| Compound | Space group | System | Theory | Theoretical bandgap [eV] |
|---|---|---|---|---|
| CdHgOTe | No. 81 | ε_biax = -0.75% in the (001) plane | HSE06 hybrid DFT | 0.00 |
| YIrAgAl₅ | No. 12 | [010] axis strained uniaxially by +2% | HSE06 hybrid DFT | 0.00 |
| Y₀.₁In₀.₉TaO₄ | No. 13 | random alloy | HSE06 hybrid DFT | 5.33 |
| TeSe₂ | No. 164 | - | r2SCAN+rVV10 | 0.15 |